Calculated properties

Calculations on intermetallic RhCu5Al2 (R-3m, No. 166) with BLYP yield a volume of the unit cell (hexagonal axes, Z = 3) of 323.6 Å³ and a volume per atom of 13.48 Å³. Calculations on intermetallic BaZrAu2Ga2 (Amm2, No. 38) with HSE06 hybrid DFT yield a unit cell volume (Z = 2) of 277.9 Å³. Calculations on TiLaSiGe2 (I-4m2, No. 119) with DFT (PBEsol) yield a conventional cell volume of 193.0 Å³ and a number of atoms in the cell of 10. Calculations on sodium magnesium tin chloride (Na2MgSnCl6) (R3, No. 146) with WC yield a unit cell volume (hexagonal axes) of 749.6 Å³, a number of formula units Z of 3 and a volume per atom of 24.99 Å³. Calculations on zirconium tin oxide (ZrSn3O8) (Cm, No. 8) with DFT (PBEsol) yield a unit cell volume (24 atoms) of 344.2 Å³. Calculations on beta-HfB2O5 with HSEsol yield a volume of the unit cell (32 atoms) of 265.9 Å³. With MACE-MPA-0 (machine-learned potential), we obtain for Co8Ag (I4/mmm) a volume of the conventional unit cell (18 atoms) of 211.4 Å³. Calculations on intermetallic Mg2Y2AgAu3 (I4mm, No. 107) with HSE06 hybrid DFT yield a cell volume of 333.5 Å³ and a number of formula units Z of 2. Calculations on intermetallic CoPt3Ni4 (P4/mmm, No. 123) with HSE06 hybrid DFT (remark: doubtful: it relaxed to a cell whose proportions differ from the given one's by over 8%) yield a unit cell volume (8 atoms) of 104.4 Å³ and a volume per atom of 13.05 Å³. With DFT (PBE), we obtain for AgCu5Sn2 (Pm) a volume of the conventional unit cell (Z = 1) of 124.4 Å³ and a volume per atom of 15.55 Å³. Calculations on bismuth(III) chloride (BiCl3) (C2/m, No. 12) with PET-OMat-S+D3(BJ) (machine-learned potential) yield a unit cell volume (Z = 4) of 500.8 Å³ and a volume per atom of 31.30 Å³. Calculations on YCuP (P-6m2) with r2SCAN meta-GGA yield a unit cell volume of 52.62 Å³ and a number of formula units Z of 1. With r2SCAN meta-GGA, we obtain for barium thorium hafnium oxide (Ba2ThHfO6) (I4/m, No. 87) a volume of the conventional unit cell (Z = 2) of 328.2 Å³ and a volume per atom of 16.41 Å³. Calculations on CoGa(BO3)2 (R-3) with r²SCAN+U yield a unit cell volume (hexagonal axes, Z = 3) of 246.3 Å³ and a volume per atom of 8.210 Å³. Calculations on Ag2POF5 (Imm2) with HSE06 hybrid DFT yield a cell volume of 301.4 Å³ and a number of formula units Z of 2. With PET-MAD-S 1.6 (machine-learned potential), we obtain for intermetallic Pt2CuLi (Fm-3m, No. 225) a conventional cell volume (16 atoms) of 210.5 Å³.